Simulation summary

| crystal | symmetry | method | remark | magnetic moment [μB per formula unit] |
|---|---|---|---|---|
| Hf2CrN3 | P-3m1, no. 164 | PBEsol | not the ground state | 1.92 |